DFT results

- CrKO₂ (space group P6₃/mmc, #194): r2SCAN+U valence-band separation Ev1 − Ev2 within the VBM spin channel 0.00 eV
- Al₃AgNi₂ (space group Cmmm, #65): r2SCAN meta-GGA lowest zone-center optical phonon frequency (negative if imaginary) 69.56 cm⁻¹
- Ca₄GeN₄ (space group P2₁/c, #14), point defect C_N, at (0.4, 0.52, 0.61) on a 4e lattice site: HSE06 hybrid DFT (remark: further charges may be stable) charge-state transition level (3+/2+) referenced to the VBM 0.89 eV, charge-state transition level (3+/2+) under the CBM 1.57 eV, charge-state transition level (2+/+) referenced to the VBM 1.46 eV, charge-state transition level (2+/+) under the CBM 1.00 eV, charge-state transition level (+/-) referenced to the VBM 1.74 eV, charge-state transition level (+/-) under the CBM 0.72 eV
- 4H-PbI2 (space group P63mc), sheet, 1 layer: r2SCAN+D3(BJ) cleaving energy 0.16 J m-2
- BiCs (space group P2₁/c, #14): r2SCAN+rVV10 volume per atom 48.2 Å³/atom
- CoTaGe (space group F4̄3m, #216): r2SCAN meta-GGA enthalpy of formation -0.47 eV per atom
- Eu₂O₂Se (space group P3̄m1, #164), under uniaxial strain of -2% in the [112̄0] direction: r2SCAN meta-GGA lowest zone-center optical phonon frequency (negative if imaginary) 98.04 cm⁻¹
- Ca2Rh5Ge4 (space group Fmmm): r2SCAN meta-GGA Fermi-level DOS projected onto Ca 3d orbitals (per eV per Ca atom) 0.24, Fermi-level DOS projected onto Rh 4d orbitals (per eV per Rh atom) 0.46, Fermi-level DOS projected onto Ge 4s orbitals (per eV per Ge atom) 0.061, Fermi-level DOS projected onto Ge 4p orbitals (per eV per Ge atom) 0.34
- BaNi2Si (space group Pmmn): r2SCAN meta-GGA ħω_max 48 meV
- ZnAg₃La₃ (space group C2/m, #12): r2SCAN meta-GGA mean atoms-in-molecules (AIM) basin volume for La 26.6 Å^3, mean atoms-in-molecules (AIM) basin volume for Ag 28.9 Å^3, mean atoms-in-molecules (AIM) basin volume for Zn 20.2 Å^3
- Sc5MgZn6 (space group Immm): r2SCAN meta-GGA energy below which phonons contribute half of the electrical resistivity at 77 K 10 meV
- V₂NiCoAs₄ (space group P3̄m1, #164): SevenNet-l3i5 (machine-learned potential) lowest zone-center optical phonon frequency (negative if imaginary) 86.09 cm⁻¹
- GaAgSr₃ (space group Cmcm, #63): r2SCAN+rVV10 electric field gradient (EFG) Vzz at silver nuclei 1.64 ×10²¹ V/m², asymmetry parameter of the electric field gradient at Ag 0.37, electric field gradient (EFG) Vzz at gallium nuclei -0.63 ×10²¹ V/m², asymmetry parameter of the electric field gradient at Ga 0.83, absolute value of eQV_zz/h at the gallium nucleus 2.61 MHz, frequency of the uppermost Ga NQR line 1.45 MHz
- MoScCa₂O₆ (space group P2₁/c, #14): HSE06 hybrid DFT calculated direct gap Eg^dir 1.43 eV
- CuRh₂ (space group C2/m, #12): r2SCAN meta-GGA Js 0.26 T, Fermi-level spin polarization -2 %
- CuSr₂O₃ (space group Immm, #71), uniaxial ε_[001] = +2%, ε⊥ = 0: r2SCAN+rVV10 average DOS within approximately ±0.2 eV of the Fermi level 0.119 states/eV per atom, ΔE vs. the undeformed cell 3.946 meV atom⁻¹, longitudinal stress in uniaxial tension (+) or compression (−) 4.227 GPa